First-principles data

r²SCAN+rVV10 run on S4 Sc1 Tl5 (C2/m, No. 12) finished: E_form = -0.9 eV per atom
GGA-PBEsol run on Cu2 Ta1 (I4/mmm, No. 139) finished: E_form = 0.1 eV per atom
GGA-PBEsol run on Bi2 Hf3 Ru1 Zr3 (P-62m, No. 189) finished: E_form = -0.4 eV per atom
r²SCAN run on Mg3BN3 (P4/mmm), started as P4/mmm finished: E_form = -1.0 eV per atom
r²SCAN run on Bi1 Ca3 Pd8 (R3m, No. 160) finished: E_form = -0.6 eV per atom
vdW-DF2 run on Pt1 Te1 (R-3m, No. 166) finished: E_form = -0.3 eV per atom
GGA-PBEsol run on Ge1 Ir2 Zn1 (Fm-3m, No. 225) finished: E_form = -0.2 eV per atom
SCAN+rVV10 run on Al5 Ru2 Ta1 (I4/mmm, No. 139) (remark: doubtful: it includes the strain energy of another functional's geometry) finished: E_form = -0.5 eV per atom
GGA-PBEsol run on germanium(IV) selenide (I-42d, No. 122) finished: E_form = -0.2 eV per atom; vs observed: GeSe2 (phase not stated): formation enthalpy = -90 kJ/mol (298 K)
r²SCAN run on TBCCO-2212 (I4/mmm, No. 139) finished: E_form = -1.7 eV per atom
r²SCAN+U+rVV10 run on Br9 K1 Mn3 Rb2 (R-3m, No. 166) finished: E_form = -1.6 eV per atom
r²SCAN run on Zn3Al2Te6 (R3) finished: E_form = -0.6 eV per atom